Formula & Space group & Functional & Result \\
\hline
Ga5AlN6 & Cm, No. 8 & GFN1-xTB (tight binding) & conventional cell volume (24 atoms) 307.4 Å³; volume per atom 12.81 Å³ \\
SrLaNO & R3m, No. 160 & MACE-MPA-0+D3(BJ) (machine-learned potential) & unit-cell volume (hexagonal axes, Z = 3) 213.7 Å³ \\